Computed values

When RbKO [Pnma] is calculated with r2SCAN meta-GGA, the total magnetic moment is 0.00 μB per formula unit.
We ran r2SCAN meta-GGA on K4Cr5O10 [R-3m] (remark: the magnetic order is undecided) and found that its net magnetic moment is 2.02 μB/formula unit.
We ran r2SCAN meta-GGA on Rh4O3 [P-4m2] (remark: the magnetic order is undecided) and found that its net moment per formula unit is 1.40 μB.
We ran r2SCAN meta-GGA on Ho2In [P63/mmc] (remark: 4f moments left out; the magnetic order is undecided) and found that its total spin moment is 0.76 μB per formula unit.
When HfTi2VSe8 [P2/m] is calculated with DFT (PBE) (remark: another spin order may be lower), the total spin moment is 1.11 μB per formula unit.
We ran r2SCAN+rVV10 on MgBeCl4 [Cmcm] and found that its net moment per formula unit is 0.00 μB.
We ran DFT (PBEsol) on C15 TiCo2 and found that its magnetic moment per formula unit is 0.00 μB.
When cubic antiperovskite Mg3AsN is calculated with r2SCAN+rVV10, the net moment is 0.00 μB/formula unit.